Calculated properties

| Compound | Space group | Case | Method | Remark | Result |
|---|---|---|---|---|---|
| InGaZnO4 | P2/m | Al on Ga's site next to Sn on Ga's site, an ordered alloy | HSE06 | - | pair binding energy (positive = bound) for (Al_{Ga}–Sn_{Ga})• from Al_{Ga}× + Sn_{Ga}• 0.02 eV |
| β-Ga2O3 | C2/m | vacancy of Ga next to interstitial H | r²SCAN | v_Ga–H_i(+2) can rearrange into a lower defect; the host may rearrange around v_Ga–H_i(+2); v_Ga–H_i can rearrange into a lower defect; v_Ga(+1) can rearrange into a lower defect; the host may rearrange around v_Ga(+1); v_Ga can rearrange into a lower defect | pair binding energy (positive = bound) for (V_{Ga}–H_{i})•• from V_{Ga}• + H_{i}• 1.22 eV |